r²SCAN predicts that the (100) surface of BaMg2Sn2 (P4/nmm) (ending in BaMg2Sn2 over BaMg2Sn2) has a surface energy per unit area of 0.71 J/m^2.

r2SCAN+rVV10 predicts that a Bi2SeS5(130) slab (Cmcm) (remark: perhaps lowered by a distortion) has a surface energy per unit area of 0.20 J/m^2.

r²SCAN gives a (023) slab of Hf4GaC2 (hafnium gallium carbide) (Cmcm) a surface energy per unit area of 2.15 J/m^2.

r2SCAN+rVV10 gives the (0001) surface of Y3InN2 (P63/mmc) a surface energy per unit area of 1.64 J/m^2.

r²SCAN predicts that a (100) slab of Gd-Cu-In compound GdCu4In (F-43m) (top layer half a layer of Gd, then 2 Cu) has a surface energy per unit area of 1.52 J/m^2.

r2SCAN+rVV10 predicts that the (114) surface of Y3Ge4 (Cmcm) has a surface energy per unit area of 1.23 J/m^2.

GGA-PBEsol predicts that a (110) slab of Cd2ZnSe3 (cadmium zinc selenide) (Cmc2_1) (4.1 Å thick film) has a surface energy per unit area of 0.29 J/m^2.

rev-vdW-DF2 predicts that a (001) slab of Hf2Nb2C3 (hafnium niobium carbide) (C2/m) (5.3 Å thick film) (remark: doubtful: it includes the strain energy of another functional's geometry) has a surface energy per unit area of 2.62 J/m^2.